First-principles data

1. Nd4ON3 in Pm-3m: a learned potential, quasi-harmonic to first order, on a structure that the potential relaxed and DFT didn't MLIP-predicted c-axis CTE at room temperature 8.3 10⁻⁶/K
2. Co3RuAs12 in R-3: a learned potential, quasi-harmonic to first order, on a structure that the potential relaxed and DFT didn't MLIP-predicted c-axis CTE at room temperature 7.5 10⁻⁶/K
3. Ir3In3Pb4 in Im-3m: a learned potential, quasi-harmonic to first order, on a structure that the potential relaxed and DFT didn't MLIP-predicted c-axis CTE at room temperature 11.2 10⁻⁶/K
4. Zr3Nb2Si3C in P6_3/mcm: a learned potential, quasi-harmonic to first order, on a structure that the potential relaxed and DFT didn't MLIP-predicted c-axis CTE at room temperature 8.6 10⁻⁶/K
5. MgIrAl in F-43m: a learned potential, quasi-harmonic to first order, on a structure that the potential relaxed and DFT didn't MLIP-predicted c-axis CTE at room temperature 8.6 10⁻⁶/K
6. Cu4AsP in P4/mmm: a learned potential, quasi-harmonic to first order, on a structure that the potential relaxed and DFT didn't MLIP-predicted c-axis CTE at room temperature 8.8 10⁻⁶/K
7. SrRuPH in P4/nmm: a learned potential, quasi-harmonic to first order, on a structure that the potential relaxed and DFT didn't MLIP-predicted c-axis CTE at room temperature 12.2 10⁻⁶/K
8. Nd4N3H in Pm-3m: a learned potential, quasi-harmonic to first order, on a structure that the potential relaxed and DFT didn't MLIP-predicted c-axis CTE at room temperature 9.5 10⁻⁶/K